Calculated properties

DFT-LDA run on HfZrBr3Cl3 (space group P31m) finished: unit cell volume (8 atoms) = 207.0 Å³, volume per atom = 25.87 Å³
r2SCAN meta-GGA run on ScTiPt2In (space group P42/mnm) finished: cell volume = 359.4 Å³, number of atoms in the cell = 20
r2SCAN+rVV10 run on KGeCl2F (space group P21/m) finished: unit cell volume (Z = 2) = 269.3 Å³
EAM (force field) run on TiPt5 (space group P2/m) finished: unit cell volume (Z = 1) = 91.99 Å³
r2SCAN meta-GGA run on MgAg6Al3 (space group P21/m) finished: conventional cell volume = 334.0 Å³, number of formula units Z = 2, volume per atom = 16.70 Å³
r2SCAN meta-GGA run on magnesium tin nitride (space group I41/amd) finished: cell volume V = 178.4 Å³, number of atoms in the cell = 16
HSE06 hybrid DFT run on Ca5Mg3C16 (space group Fmmm) finished: cell volume = 1505 Å³, number of atoms in the cell = 96
GGA-PBEsol run on RuCu3Al8 (space group C2) finished: unit cell volume = 353.6 Å³, number of formula units Z = 2
spline MEAM (force field) run on elemental silicon-XII (remark: doubtful) finished: volume of the unit cell (hexagonal axes) = 413.0 Å³, number of atoms in the cell = 24
r2SCAN meta-GGA run on LuMgF5 (space group P212121) finished: unit cell volume = 312.2 Å³, number of atoms in the cell = 28
r2SCAN+rVV10 run on NiPd2Te6 (space group P-3m1) finished: unit cell volume (Z = 1) = 214.7 Å³, volume per atom = 23.85 Å³
r2SCAN meta-GGA run on YPt4Ge (space group Pmma) finished: unit-cell volume = 207.9 Å³, number of atoms in the cell = 12